Computed values

When rhombohedral CuSiO₃·H₂O in R3̄, no. 148 is calculated with MS2 (remark: in its own antiferromagnetic order), the total magnetic moment per atom is 0.0 μB per atom.
When rhombohedral MgCo₂F₆ in R3, no. 146 is calculated with r²SCAN+U, the E_hull is 90 meV/atom and the calculated density is 3.87 g/cm3.
We ran PBEsol on tetragonal Ba₂InO₃Br in P4/nmm, no. 129 (+1% biaxial strain in the (001) plane) and found that its strain energy Es is 1.729 meV/atom and its average in-plane stress (tensile positive) is 1.404 GPa.
We ran r2SCAN on Au2ZnGeS4 in I-42m (on the lattice of Ag2ZnGeS4) and found that its lowest q = 0 optical phonon frequency ν_opt (minus sign if imaginary) is -62.93 cm⁻¹.
We ran r²SCAN+rVV10 on triclinic C₁₄H₂₆CdN₂O₁₂ in P1̄, no. 2 and found that its closest H–O contact distance is 0.98 Å, its closest H–C contact distance is 1.08 Å, its closest C–O contact distance is 1.26 Å, its NN C–C separation is 1.33 Å, its closest N–C contact distance is 1.34 Å and its closest Cd–O contact distance is 2.28 Å.
We ran r2SCAN on the 4H-SiC–Mg₀.₆Al₀.₄O₁.₂ interface (remark: a learned potential made the glass) and found that its gate dielectric density is 2.82 g/cm3 and its relative permittivity of the insulating film at optical frequencies is 2.71.
When TiGe3C4 in R3m is calculated with AM05, the average electron effective mass is 0.69 m₀.
When La on Hf's site next to Si on Hf's site in HfO2 in Pca21 is calculated with PBE0 (remark: the host may rearrange around La_Hf–Si_Hf(+1); the host may rearrange around La_Hf–Si_Hf(+2)), the (+2/+1) thermodynamic transition level above the valence band edge is 0.78 eV.